Computed values

We ran GFN1-xTB (tight binding) on In₂Al₂P₃As in Cmm2, No. 35 and found that its unit cell volume is 379.3 Å³, its number of formula units Z is 2 and its volume per atom is 23.70 Å³.